* FrAl₅S₈ (C2/m, monoclinic): DFT (r2SCAN) shortest Al–S bond length 2.33 Å, shortest Fr–S bond length 3.46 Å
* IrIn₆Sb₂ (P6̄2m, hexagonal): r2SCAN+rVV10 ħω_p (intraband, unscreened) 4.40 eV, smallest principal value of unscreened ħω_p 4.32 eV, lowest plasmon excitation energy 12.73 eV, Q_LSP (−ε′/ε″) at 633 nm 0.39, solar absorptance α_s (opaque) 31 %, visible light transmittance of a 10 nm film 16 %